First-principles data

* film of rhombohedral calcium stannate (0001) on tetragonal K₂HgO₂(001): r2SCAN+rVV10 work of separation 0.969 J/m², shortest distance across 2.28 Å, interface dipole 0.399 eV
* Co-Pt-Ni compound Co₂Pt₅Ni₃ (space group C2/m, #12), +1.6% biaxial strain in the (001) plane: GGA-PBEsol magnetic moment 0.8 μB per atom
* BiPdSbO₆ (space group P312, #149): r²SCAN hole mass (in the ab plane) 3.7 m_e, hole mass (along c) 1.3 m_e
* β-PrZnPO, conduction-band electrons: HSE highest power factor over relaxation time (300 K) 26 ×10¹⁰ W/(m K² s), highest power factor over relaxation time (600 K) 59 ×10¹⁰ W/(m K² s), highest power factor over relaxation time (900 K) 83 ×10¹⁰ W/(m K² s)
* amorphous Ga₁₇.₈Si₁₀.₅Sn₈O₆₃.₇: r2SCAN+rVV10 (remark: a learned potential made the glass) density 4.554 g/cm³, Young's modulus 92.8 GPa, mean coordination of the cations 4.65, mean bond length 1.873 Å, formation energy -2.19 eV/atom
* Y₃NbO₇ (yttrium niobium oxide) (space group P1̄, #2): r²SCAN highest polar longitudinal frequency 752 cm-1
* Tb-Al compound Tb₃Al (space group Pm3̄m, #221): r²SCAN bulk modulus 51 GPa
* La₂Au₁₂Si₇ (lanthanum gold silicide) (space group P3̄, #147): r²SCAN electrons per atom (filled shells, Si 3p) 3.0, band centre from the Fermi level (filled shells, Si 3p) -4.19 eV
* wurtz-stannite Cu₂HgSiS₄, Mg_Cu center, in the growth that favours it most: r2SCAN with HSE06 band edges (remark: further charges may be stable) formation energy with Fermi level at valence band top (charge +1) -0.13 eV, formation energy with Fermi level at valence band top (charge 0) 1.49 eV, formation energy with Fermi level at valence band top (charge -1) 3.21 eV
* CdAl₂GeN₄ (space group I4̄2m, #121): PET-OMat-S (machine-learned potential) lowest optical phonon at the zone centre (negative if imaginary) 144.3 cm⁻¹, mean lattice thermal conductivity at 300 K 43.47 W/(m K), lattice thermal conductivity across the c axis at 300 K 46.67 W/(m K), lattice thermal conductivity along the c axis at 300 K 37.07 W/(m K), mean lattice thermal conductivity at 300 K with a single isotope of each element 47.03 W/(m K)
* Lu₂NiGeO₆ (space group R3̄, #148): HSE sizes of the largest moments within atomic spheres (Ni) 1.71 μB
* La-Y-Sc compound La₁₂Y₃Sc (space group P4/mmm, #123): r²SCAN states at the Fermi level 0.87 per eV per atom
* BaPdGe (barium palladium germanide) (space group P2₁3, #198), (001) face, 6.7 Å film: r²SCAN density of states within about 0.2 eV of the Fermi level 0.517 states/eV per atom
* CeWO4Cl (space group Pc): BLYP formation energy -2.7 eV per atom
* GeRuS (space group Pmn2₁, #31), conduction-band electrons: HSE06 with spin–orbit coupling highest power factor over relaxation time (with a coefficient of at least 100 microvolt per K, 300 K) 7.6 ×10¹⁰ W/(m K² s)
* Ni2Mn3Cr(PO4)6 (space group P1): r2SCAN+U electrons per atom (filled shells, Ni 3d) 8.2, band centre from the valence band top (filled shells, Ni 3d) -3.70 eV, electrons per atom (filled shells, Mn 3d) 4.8, band centre from the valence band top (filled shells, Mn 3d) -4.82 eV, electrons per atom (filled shells, Cr 3d) 4.0, band centre from the valence band top (filled shells, Cr 3d) -2.49 eV
* Mn₆GePo₄ (space group I4/mmm, #139): r2SCAN+rVV10 density 6.99 g/cm³, energy above competing phases 25 meV/atom, cohesive energy 3.42 eV/atom
* Fe₂O(PO₄) (space group C2/c, #15): r2SCAN with spin–orbit coupling magnetic anisotropy constant 0.52 MJ/m³, magnetic anisotropy energy 0.15 meV per magnetic atom
* HgGaBr4 (space group P-1), +4.5% biaxial strain in the (001) plane, other dimensions held: HSE06+D3 computed band gap 3.5 eV
* Mg-Zr-Cu compound MgZrCu (space group P4/nmm, #129): GGA-PBEsol lowest optical phonon at the zone centre (negative if imaginary) 94.73 cm⁻¹, resistivity from phonons at 300 K (in the basal plane) 16.26 μΩ cm, resistivity from phonons at 300 K (along c) 21.60 μΩ cm, electron-phonon coupling constant λ 0.367, electrons' mean free path at 300 K 9.301 nm
* Ag₂CuFeF₇ (silver copper iron fluoride) (space group C2/c, #15): r2SCAN+U electron density of states mass 16 m_e, effective density of conduction states at 300 K 1.6e+21 per cm³, distance to the next conduction band of its spin 0.29 eV, hole mass 13 m_e, hole density of states mass 17 m_e, effective density of valence states at 300 K 1.7e+21 per cm³
* corundum (Al₂O₃), Y_Al center: DD-RSH-CAM transition level above valence band (+1/0) 1.80 eV, transition level below conduction band (+1/0) 8.26 eV, transition level above valence band (0/-2) 9.62 eV, transition level below conduction band (0/-2) 0.43 eV
* Rb₄Br₃Cl (space group Pm3̄m, #221): r2SCAN with spin–orbit coupling valence spin splitting 0.00 meV, valence spin splitting coefficient α 0.00 eV Å, conduction spin splitting 0.00 meV, conduction spin splitting coefficient α 0.00 eV Å
* SrCu₂F₆ (strontium copper fluoride) (space group C2/m, #12): r²SCAN distance to the next valence band of its spin 0.00 eV